| formula | symmetry | method | result |
|---|---|---|---|
| RbAgCuBr6 | Cm | r²SCAN+rVV10 | m* of holes at 3° from the normal to (001) 0.19 m₀; m$_{h}$* (3° from a) 3.8 m₀ |
| CaCu(CO3)2 | P-1 | DFT-r2SCAN | effective hole mass at 11 degrees from the direction perpendicular to the a–c plane 2.4 m₀; m$_{h}$* (22° from a) 5.4 m₀; valence-band hole effective mass at an angle of 7° to c 12 m₀ |
| ilmenite-type ZnTiO$_{3}$ | - | DFT-r2SCAN | in-plane (ab) hole effective mass 1.8 m₀; m$_{h}$* along c 1.7 m₀ |
| pseudobrookite-type MgTi$_{2}$O$_{5}$ | - | DFT-r2SCAN | m$_{h}$* along c 1.0 m₀; m$_{h}$* (∥ a) 3.8 m₀; b-axis hole mass m$_{h}$,b 5.9 m₀ |
| TlAcI4 | C2/m | r²SCAN+rVV10 | valence-band hole effective mass at an angle of 18° to c 0.80 m₀; hole mass 18° off the bc-plane normal 2.5 m₀; b-axis hole mass m$_{h}$,b 2.6 m₀ |
| monoclinic KAu(SeO$_{4}$)$_{2}$ | C2/m | DFT-r2SCAN | b-axis hole mass m$_{h}$,b 1.9 m₀; hole mass 11° off the bc-plane normal 21 m₀ |
| K2MnGeBr6 | R-3 | r²SCAN+U+rVV10 | in-plane (ab) hole effective mass 1.7 m₀; m$_{h}$* along c 1.4 m₀ |
| tetragonal Al$_{2}$MoO$_{6}$ | P4$_{2}$/mnm | DFT-r2SCAN | in-plane (ab) hole effective mass 1.5 m₀; m$_{h}$* along c 2.3 m₀ |
| Mg14ZnVO16 | Pmmm | r²SCAN+U | m$_{h}$* (∥ a) 42 m₀ |
| Rb2UO2F4 | C2/m | DFT-r2SCAN | hole mass 10° off the bc-plane normal 11 m₀; b-axis hole mass m$_{h}$,b 33 m₀ |
| rhombohedral AgScSeS | R3m | DFT-r2SCAN | in-plane (ab) hole effective mass 0.49 m₀; m$_{h}$* along c 0.93 m₀ |
| MnAt2 | P-3m1 | r²SCAN+rVV10 | in-plane (ab) hole effective mass 0.92 m₀; m$_{h}$* along c 1.4 m₀ |